Cs2U3Ti2O13 (R-3m)
functional: r2SCAN+U
remark: the magnetic order is undecided
total spin moment per formula unit: 2.0 μB

V2FeAgO7 (P-1)
functional: r2SCAN+U
total magnetization: 0.00 μB per formula unit

VSiO4 (I41md)
functional: HSE06+D3(BJ)-ATM
magnetic moment: 1.00 μB per formula unit

Tm3HfN4 (Cmmm)
functional: r²SCAN
remark: 4f moments left out
magnetic moment: 0.00 μB per formula unit

RhMgSb (F-43m)
functional: r²SCAN
total spin moment: 0.00 μB/formula unit

W2MgO6 (C2/m)
functional: r2SCAN+U
remark: the magnetic order is undecided
net moment: 2.00 μB/formula unit

WSi4As2P4 (P-6m2)
functional: rev-vdW-DF2
total spin moment: 0.00 μB/formula unit

Cu2Co (P-3m1)
functional: PBE
magnetic moment: 1.42 μB per formula unit

BN (R3m)
functional: HSE06
net moment: 0.00 μB/formula unit

AgCuNi12Pd2 (Cmmm)
functional: BEEF-vdW
remark: another spin order may be lower
total magnetic moment: 7.68 μB/formula unit

Zn3OH2(OH)2 (Imm2)
functional: r²SCAN
net moment: 0.00 μB/formula unit

CdRu2Hf (P4/mmm)
functional: r²SCAN
remark: another spin order may be lower
net magnetic moment: 0.76 μB per formula unit

AgRaF6 (P-1)
functional: r2SCAN+rVV10
magnetic moment per formula unit: 0.00 μB

Ga3InZr6 (Cmcm)
functional: r²SCAN
net moment: 0.00 μB/formula unit

AgMg8Hg7Te16 (P-4)
functional: r²SCAN
magnetic moment: 0.00 μB per formula unit

B2SeS (R3m)
functional: r2SCAN+rVV10
total magnetic moment: 0.00 μB/formula unit

TiPbO3 (R-3)
functional: r2SCANh
net magnetic moment: 0.00 μB/formula unit

MnEuSrO4 (I4mm)
functional: r²SCAN
remark: the magnetic order is undecided
magnetic moment: 3.07 μB per formula unit

Zn6CuMn (P4/mmm)
functional: r2SCAN+rVV10
total spin moment: 3.38 μB/formula unit

ThOBr (P4/nmm)
functional: r2SCAN+rVV10
total magnetic moment per formula unit: 0.76 μB

CsTaI6 (C2/c)
functional: r2SCAN+rVV10
magnetic moment: 0.00 μB/formula unit

PtSrSi (P213)
functional: r²SCAN
total spin moment per formula unit: 0.00 μB

Pd3Fe (I4/mmm)
functional: r²SCAN
total magnetization: 4.15 μB per formula unit

Ga2GeO5 (P-1)
functional: r²SCAN
magnetic moment: 0.00 μB/formula unit